Calculated properties

Within LDA, ScHSSe in Cmc2_1, orthorhombic is found to have a directionally averaged hole effective mass (harmonic mean) of 0.461 mₑ.
C2F6Zn in P21/c (at 2 GPa) was studied in r2SCAN+D3(BJ) (remark: doubtful), where its directionally averaged hole effective mass (harmonic mean) equals 3.162 mₑ.
Within AM05, TiCdN2 in R-3m, rhombohedral is found to have a directionally averaged hole effective mass (harmonic mean) of 0.313 mₑ.
alpha-B was studied in PBEsol, where its directionally averaged hole effective mass (harmonic mean) equals 0.277 mₑ. In experiments on B (β-rhombohedral, R-3m), the hole mass is 1.8 m_e.
BiZnAsSe in R3m, rhombohedral was studied in optB88-vdW (remark: doubtful: the gap is so narrow that the bands may be inverted), where its directionally averaged hole effective mass (harmonic mean) equals 0.277 mₑ.
InGaS2 in P21/m was studied in PBEsol, where its directionally averaged hole effective mass (harmonic mean) equals 0.565 mₑ, its polycrystalline shear modulus in the Voigt-Reuss-Hill approximation equals 7.11 GPa, its aggregate Young's modulus Y (VRH) equals 18.72 GPa, its VRH Poisson's ratio equals 0.316 and its polycrystalline longitudinal sound velocity equals 2.617 km/s.
ZnPbS2 in Pmn2_1, orthorhombic was studied in AK13, where its directionally averaged hole effective mass (harmonic mean) equals 0.432 mₑ.
K4Na2SbBi in P-6m2, hexagonal was studied in r2SCAN, where its directionally averaged hole effective mass (harmonic mean) equals 0.510 mₑ, its polycrystalline shear modulus in the Voigt-Reuss-Hill approximation equals 10.18 GPa, its aggregate Young's modulus Y (VRH) equals 24.93 GPa, its c11 equals 32.68 GPa and its c12 equals 8.92 GPa.
Within r2SCAN, Cu2MgSiSe4 in I-42m, tetragonal is found to have a directionally averaged hole effective mass (harmonic mean) of 0.441 mₑ, a polycrystalline shear modulus in the Voigt-Reuss-Hill approximation of 26.12 GPa, an aggregate Young's modulus Y (VRH) of 69.30 GPa, a c11 of 91.05 GPa and a c12 of 58.94 GPa.
Pb4MgSSe4 in I4/m, tetragonal (under biaxial strain of +1% in the (001) plane) was studied in SG4, where its directionally averaged hole effective mass (harmonic mean) equals 0.184 mₑ, its energy relative to the unstrained structure equals 2.301 meV atom⁻¹ and its mean in-plane stress (negative in compression) equals 1.403 GPa.
ZnGeO3 in P21/m was studied in optB88-vdW (remark: doubtful), where its directionally averaged hole effective mass (harmonic mean) equals 2.181 mₑ.
Within r2SCAN, Sr4Ba2N3H3 in C2/m, monoclinic (+1.5% equibiaxial strain in (010), other strain components zero) (remark: doubtful) is found to have a directionally averaged hole effective mass (harmonic mean) of 2.159 mₑ.